[r2SCAN+rVV10] Fm-3m Fe3Al(111) on P-3m1 Ge2As2Te5(0001) (remark: this method failed a lab check: work of separation): work of separation (WoS) = 1.83 J/m2
[r2SCAN+rVV10 with HSE06 band edges] P-3m1 MgO2H2(0001) on Pm-3m KTaO3(110): valence-band offset (MgO₂H₂ minus KTaO₃) = 0.64 eV, conduction-band offset (MgO₂H₂ minus KTaO₃) = 3.75 eV
[r2SCAN with HSE06 band edges] monoclinic O6 Pb1 Ti2 (space group C2/m, monoclinic), Hᵢ, in equilibrium with the competing phases the host would decompose into: E_form at the VBM (q = +1) = -1.74 eV, E_form at the VBM (q = 0) = 0.48 eV
[EV93] hexagonal As1 Ca1 Li1 (space group P6₃/mmc, hexagonal): electron band mass = 0.48 mₑ
[DFT (r2SCAN)] BaSrLa2Cu2S6 (space group Amm2): ρ = 4.642 g/cm3, avg. NN distance r_NN = 2.568 angstrom, a-axis lattice constant = 10.83 angstrom, unit-cell edge length b = 4.102 angstrom, c-axis lattice parameter = 13.24 angstrom, mean Ba–neighbor distance (6 nearest neighbors) = 3.177 angstrom
[hybrid DFT (HSE06)] monoclinic Pb₂Ta₂O₇ (lead pyrotantalate) (space group C2/m, monoclinic): ρ = 7.355 g/cm3, avg. NN distance r_NN = 1.971 angstrom, a-axis lattice constant = 6.639 angstrom, unit-cell edge length b = 10.36 angstrom, c-axis lattice parameter = 5.971 angstrom, conventional-cell β = 102.4 deg
[DFT (r2SCAN)] trigonal Cu1 S2 Ta1 (space group P-3m1, trigonal): ρ = 7.24 g/cm3, decomposition energy (negative if stable) = 332 meV atom⁻¹, atomisation energy per atom = 5.07 eV per atom, electronic DOS g(E_F) = 0.42 per eV per atom
[r2SCAN+rVV10] tetragonal Br4 Cu1 Rb2 (space group P4/mmm, tetragonal): effective mass of conduction electrons within the a–b plane = 9.2 mₑ
[r2SCAN+rVV10] Na2La2PaSe6 (space group C2/m): net magnetic moment μ = 0.09 μB per atom
[DFT (r2SCAN)] cubic In1 Ir1 Mg1 Rh1 (space group F-43m, cubic): formation enthalpy = -0.47 eV per atom
[r2SCAN+rVV10] orthorhombic I1 Po1 Sc1 (space group Pmmn, orthorhombic): formation enthalpy = -1.25 eV per atom
[r2SCAN+rVV10] orthorhombic O1 Rb4 Se1 (space group Fddd, orthorhombic): shortest Rb–O distance = 2.78 angstrom, shortest Rb–Se distance = 3.36 angstrom
[r2SCAN+U shifted to the HSE06 gap] rhombohedral Ba3 Mn2 O9 Ru1 (space group R3m, rhombohedral): refractive index extrapolated to infinite wavelength = 2.34, optical dielectric constant = 5.50, real part of the complex refractive index at 589 nm = 2.56, optical birefringence (λ → ∞) = 0.205, birefringence Δn at 589 nm = 0.370, direct absorption edge (α = 1 μm⁻¹) = 2.18 eV
[DFT (r2SCAN)] CaAl2SiO6 (space group P1): stiffness matrix element C44 = 97.0 GPa, stiffness matrix element C55 = 67.7 GPa, stiffness matrix element C66 = 90.4 GPa, stiffness matrix element C14 = -4.3 GPa, stiffness matrix element C15 = 23.3 GPa, stiffness matrix element C16 = 5.4 GPa
[DFT (r2SCAN)] ThRu3Si2 (space group P6/mmm): V_zz at the Th nucleus = 44.6 ×10²¹ V/m², asymmetry parameter of the electric field gradient at Th = 0.00, Th quadrupolar coupling magnitude = 3351 MHz, highest Th NQR frequency = 1005 MHz, V_zz at the Ru nucleus = 7.95 ×10²¹ V/m², asymmetry parameter of the electric field gradient at Ru = 0.14
[DFT (r2SCAN)] tetragonal Au2 Pd2 V1 (space group I4/mmm, tetragonal): Pd quadrupolar coupling magnitude = 26.1 MHz, highest Pd NQR frequency = 7.21 MHz
[DFT (r2SCAN)] monoclinic Ni1 Pd3 Pt4 (space group C2/m, monoclinic): Ni-site μ_spin magnitude (incl. SOC) = 1.13 μ_B, Pd-site μ_spin magnitude (incl. SOC) = 0.15 μ_B, Pt-site μ_spin magnitude (incl. SOC) = 0.22 μ_B, net spin magnetisation including spin-orbit coupling = 2.32 μB per formula unit
[DFT (r2SCAN)] rhombohedral Ca3 Cu7 Pd2 (space group R-3m, rhombohedral): bulk modulus = 91 GPa
[DFT (PBEsol)] orthorhombic Mn1 Sc2 Ta1 (space group Imm2, orthorhombic): formation enthalpy = 0.03 eV per atom
[DFT (r2SCAN)] orthorhombic Al5 Cu2 Nd1 (space group Immm, orthorhombic): average volume per atom = 17.1 Å3/atom
[r2SCAN+rVV10] tetragonal La2 O1 Sn1 (space group P4/nmm, tetragonal): stiffness matrix element C11 = 107 GPa, stiffness matrix element C12 = 79.1 GPa, stiffness matrix element C13 = 30.9 GPa, stiffness matrix element C33 = 140 GPa, stiffness matrix element C44 = 27.2 GPa, stiffness matrix element C66 = 60.3 GPa
[r2SCAN+rVV10 with HSE06 band edges] 1L arsenene on a ruthenium dioxide (110) electrode (remark: this method failed a lab check: a barrier's change between two contacts, against spectra): φ_Bn = 0.475 eV, φ_Bp = 1.63 eV
[r2SCAN+U] orthorhombic Cr1 Ga2 O8 Sb1 (space group Cmmm, orthorhombic): bulk modulus = 222 GPa
[DFT (r2SCAN)] Mg2Zn5Ga4 (space group Immm): interband ε_2 at 0.5 eV = 108, interband ε_2 at 0.75 eV = 99, interband ε_2 at 1 eV = 80, interband ε_2 at 1.25 eV = 63, interband ε_2 at 1.5 eV = 54, interband ε_2 at 2 eV = 41